Computed values

compound & space group & functional & result \\
\hline
La6YRh4 & P1 & r2SCAN & energy above hull 92 meV/atom; cohesive energy 5.07 eV/atom; states at Fermi level 0.82 per eV per atom; unenhanced Sommerfeld coefficient 21.2 mJ/(mol K²); density 7.26 g/cm³ \\
ZrCuIn & Cmcm & r2SCAN & energy above hull 29 meV/atom; cohesive energy 4.30 eV/atom; states at Fermi level 0.46 per eV per atom; unenhanced Sommerfeld coefficient 3.24 mJ/(mol K²); density 8.18 g/cm³ \\
PbReO4F & P-1 & a learned potential, harmonic, on a structure that the potential relaxed and DFT didn't & ratio of the lowest phonon gap's upper edge to its lower (1 if there is no gap) by a learned potential 2.05; zero-point energy by a learned potential 60.6 meV per atom; vibrational entropy at 298 K by a learned potential 203.7 J/(mol K) \\
Mn4Cu2Ga3 & P-6m2 & r2SCAN & energy above hull 39 meV/atom; cohesive energy 3.41 eV/atom; states at Fermi level 0.44 per eV per atom; unenhanced Sommerfeld coefficient 9.45 mJ/(mol K²); density 7.34 g/cm³ \\